{"compound": "Rb₅AuO₂Te", "space_group": "#123", "method": "r2SCAN meta-GGA", "lowest q = 0 optical phonon frequency ν_opt (minus sign if imaginary) [1/cm]": 45.46, "mean κ_lat (T = 300 K) [W/mK]": 0.970, "κL (⊥ c, 300 K) [W/mK]": 0.949, "c-axis component of the lattice thermal conductivity tensor at 300 K [W/mK]": 1.011, "lattice thermal conductivity (κxx + κyy + κzz)/3 at 300 K with one isotope per element [W/mK]": 0.974}
{"compound": "SrPdF₆", "space_group": "#225", "system": "(001) plane strained biaxially by +3%", "method": "HSEsol", "lowest q = 0 optical phonon frequency ν_opt (minus sign if imaginary) [1/cm]": 34.19}
{"compound": "Zr2PtPd3Si4", "space_group": "P-4m2", "method": "DFT (PBEsol)", "lowest q = 0 optical phonon frequency ν_opt (minus sign if imaginary) [1/cm]": 71.23}
{"compound": "Ag₂InBiCl₆", "space_group": "#146", "system": "same cell size and shape as Na₂InBiCl₆", "method": "r2SCAN meta-GGA", "lowest q = 0 optical phonon frequency ν_opt (minus sign if imaginary) [1/cm]": 37.34, "average high-frequency dielectric constant": 4.061, "static refractive index n(0) averaged over directions": 2.015, "optical anisotropy Δn (ne − no)": -0.017}
{"compound": "Ga₄SnSb₂Se", "space_group": "#121", "method": "r2SCAN meta-GGA", "lowest q = 0 optical phonon frequency ν_opt (minus sign if imaginary) [1/cm]": 57.41, "mean κ_lat (T = 300 K) [W/mK]": 9.787, "κL (⊥ c, 300 K) [W/mK]": 10.21, "c-axis component of the lattice thermal conductivity tensor at 300 K [W/mK]": 8.934, "lattice thermal conductivity (κxx + κyy + κzz)/3 at 300 K with one isotope per element [W/mK]": 9.975}
{"compound": "moissanite-6H (SiC)", "system": "(112̄0) plane strained biaxially by +3%", "measured": "unstrained SiC (6H, P63mc): electronic permittivity = 6.52, refractive index = 2.6 (visible range)", "method": "DFT (PBEsol)", "lowest q = 0 optical phonon frequency ν_opt (minus sign if imaginary) [1/cm]": 135.9, "average high-frequency dielectric constant": 7.359, "static refractive index n(0) averaged over directions": 2.713}
{"compound": "BeMgSi2As4", "space_group": "I-42m", "method": "BEEF-vdW", "lowest q = 0 optical phonon frequency ν_opt (minus sign if imaginary) [1/cm]": 91.96}
{"compound": "ScTe", "space_group": "P63/mmc", "system": "+0.8% biaxial strain in the (0001) plane", "method": "PET-OMat-S (machine-learned potential)", "lowest q = 0 optical phonon frequency ν_opt (minus sign if imaginary) [1/cm]": 72.12}
{"compound": "RaSrPd2O6", "space_group": "P3m1", "method": "r2SCAN meta-GGA", "lowest q = 0 optical phonon frequency ν_opt (minus sign if imaginary) [1/cm]": -40.64, "average high-frequency dielectric constant": 5.203, "static refractive index n(0) averaged over directions": 2.281, "optical anisotropy Δn (ne − no)": 0.684}
{"compound": "BaSb2O6", "space_group": "P4/mmm", "system": "+1% biaxial strain in the (001) plane", "method": "DFT (PBEsol)", "lowest q = 0 optical phonon frequency ν_opt (minus sign if imaginary) [1/cm]": 104.4}
{"compound": "r-BN", "system": "pressure: 4.5 GPa", "method": "GFN1-xTB (tight binding)", "lowest q = 0 optical phonon frequency ν_opt (minus sign if imaginary) [1/cm]": 610.9}
{"compound": "GaPSiS", "space_group": "P3m1", "method": "PET-OMat-S+D3(BJ) (machine-learned potential)", "lowest q = 0 optical phonon frequency ν_opt (minus sign if imaginary) [1/cm]": 80.28}
{"compound": "LaNiGa", "space_group": "#187", "method": "MACE-MPA-0 (machine-learned potential)", "lowest q = 0 optical phonon frequency ν_opt (minus sign if imaginary) [1/cm]": 100.8}
{"compound": "SiSe2", "space_group": "Ibam", "method": "rVV10", "remark": "doubtful: it relaxed to a cell whose proportions differ from the given one's by over 8%", "lowest q = 0 optical phonon frequency ν_opt (minus sign if imaginary) [1/cm]": 54.52}
{"compound": "NbCrN", "space_group": "P4/nmm", "method": "DFT (PBEsol)", "lowest q = 0 optical phonon frequency ν_opt (minus sign if imaginary) [1/cm]": 139.1}
{"compound": "CaMg2P2O8", "space_group": "R-3", "method": "r2SCAN meta-GGA", "lowest q = 0 optical phonon frequency ν_opt (minus sign if imaginary) [1/cm]": -53.04, "average high-frequency dielectric constant": 2.806, "static refractive index n(0) averaged over directions": 1.675, "optical anisotropy Δn (ne − no)": -0.004}